DFT results

r2SCAN run on Ta5Au (space group P2/m) finished: D(E) averaged from about 0.4 eV below to about 0.4 eV above E_F = 0.889 states/eV per atom
PET-OMAD-S (machine-learned potential) run on WSi₅C₆ (space group #156) finished: bulk modulus B = 218 GPa
r²SCAN with HSE06 band edges run on AgGeSiP₃ (space group #8), C_P center, lattice site 2a (0.82 0 0.58), growth environment most favourable for its incorporation finished: defect formation energy at mid-gap = 1.63 eV
PBEsol run on Fe₇Al₁₂ (100) (space group #2) finished: vacuum work function = 4.22 eV